r2SCAN+U gives MnW(PO4)2 [No. 11] a stiffness coefficient c11 of 80.8 GPa, a stiffness coefficient c12 of 26.3 GPa, a stiffness coefficient c13 of 37.4 GPa, a stiffness coefficient c22 of 163 GPa, a stiffness coefficient c23 of 16.9 GPa and a stiffness coefficient c33 of 91.9 GPa.